{"compound": "Zn2SeS", "space_group": "P-4m2", "method": "r2SCAN meta-GGA", "total spin moment [μB/formula unit]": 0.00}
{"compound": "Ge1 Mo1 Ti6", "space_group": "R-3m", "method": "r2SCAN meta-GGA", "magnetic moment [μB/formula unit]": 5.10}
{"compound": "Fe1 Ge1 Mn1", "space_group": "P6₃/mmc", "method": "DFT-LDA", "remark": "other calculations of this phase find no net moment", "magnetic moment per formula unit [μB]": 2.86}
{"compound": "ZrAs2", "space_group": "P4/nmm", "method": "r2SCAN meta-GGA", "magnetic moment [μB per formula unit]": 0.00}
{"compound": "Cl1 Cu1 H3 O3 Zn1", "space_group": "P2₁/m", "method": "r2SCAN+U+rVV10", "magnetic moment per formula unit [μB]": 0.00}
{"compound": "CrMnRuSb", "space_group": "F-43m", "method": "r2SCAN meta-GGA", "net magnetic moment [μB per formula unit]": 1.65}
{"compound": "Cu2 Ga1 Se4 Tl1", "space_group": "I-42m", "method": "r2SCAN meta-GGA", "total spin moment [μB per formula unit]": 0.00}
{"compound": "N6 Nd1 Pr1 W2", "space_group": "R3", "method": "r2SCANh", "remark": "4f moments left out", "net moment per formula unit [μB]": 0.00}
{"compound": "Ca2YF7", "space_group": "C2", "method": "r2SCAN+rVV10", "magnetic moment per formula unit [μB]": 0.00}
{"compound": "Mn1 Pt7", "space_group": "Cmmm", "method": "r2SCAN meta-GGA", "remark": "another spin order may be lower", "magnetic moment [μB per formula unit]": 5.16}
{"compound": "Heusler MnRh₂Ge", "space_group": "Fm-3m", "method": "PW91", "net magnetic moment [μB per formula unit]": 4.66}
{"compound": "Ga3 La2 Pt4 Ti1", "space_group": "P-4m2", "method": "r2SCAN meta-GGA", "net magnetic moment [μB/formula unit]": 0.00}
{"compound": "CaAg4Al", "space_group": "Cmmm", "method": "revTPSS", "net moment per formula unit [μB]": 0.00}
{"compound": "Ag1 Co2", "space_group": "I4/mcm", "method": "PW91", "remark": "another spin order may be lower", "total spin moment per formula unit [μB]": 3.42}
{"compound": "FeNiPt2", "space_group": "P4/mmm", "method": "r2SCAN meta-GGA", "total magnetic moment [μB/formula unit]": 5.2}
{"compound": "Ge3As2O9", "space_group": "P63/m", "method": "HSE06+D3", "magnetic moment [μB/formula unit]": 0.00}
{"compound": "inverse Heusler Mn₂CoAl", "space_group": "F-43m", "method": "DFT (PBE)", "remark": "doubtful", "total spin moment [μB per formula unit]": 2.0}
{"compound": "MgTeO4", "space_group": "P2/c", "method": "r2SCAN meta-GGA", "total spin moment [μB per formula unit]": 0.00}
{"compound": "Ti3TaFe2NiIrAs4", "space_group": "P2", "method": "r2SCAN meta-GGA", "total spin moment [μB/formula unit]": 0.00}
{"compound": "Ba1 Fe1 Li1 Se3", "space_group": "C2/m", "method": "HSE06 hybrid DFT", "magnetic moment [μB per formula unit]": 0.00}
{"compound": "Ni5Si", "space_group": "Amm2", "method": "r2SCAN meta-GGA", "total spin moment [μB per formula unit]": 1.96}
{"compound": "nitrate of soda", "space_group": "Cc", "method": "r2SCAN meta-GGA", "magnetic moment [μB/formula unit]": 0.00}
{"compound": "Cr3 Mg2 S8 Sb1", "space_group": "R-3m", "method": "r2SCAN meta-GGA", "magnetic moment [μB per formula unit]": 0.00}
{"compound": "Co1 Ni1 Ru1", "space_group": "I4mm", "method": "WC", "remark": "doubtful; another spin order may be lower", "net moment [μB/formula unit]": 1.15}
{"compound": "O3 Rb1 Sb1", "space_group": "R-3", "method": "r2SCAN meta-GGA", "total magnetic moment [μB/formula unit]": 0.00}
{"compound": "Ta4Ru2CoCu", "space_group": "Amm2", "method": "DFT (PBEsol)", "total magnetic moment [μB/formula unit]": 0.02}
{"compound": "O5 W1 Zr1", "space_group": "P2₁/c", "method": "r2SCAN meta-GGA", "magnetic moment [μB/formula unit]": 0.00}
{"compound": "CsCl-type TiFe", "method": "HSE06+D3", "net moment per formula unit [μB]": 0.6}
{"compound": "Fe1 O3 Sb1", "space_group": "P4mm", "method": "DFT (PBE)", "remark": "not the ground state", "magnetic moment per formula unit [μB]": 4.99}
{"compound": "MnFe2", "space_group": "Fmmm", "method": "DFT (PBE)", "remark": "another spin order may be lower", "magnetic moment [μB per formula unit]": 5.06}
{"compound": "Ba6 Cr5 O16 Si1", "space_group": "Imm2", "method": "r2SCAN+U", "remark": "the magnetic order is undecided", "total spin moment [μB per formula unit]": 2.00}
{"compound": "ScTiC", "space_group": "F-43m", "method": "r2SCAN meta-GGA", "total spin moment per formula unit [μB]": 0.00}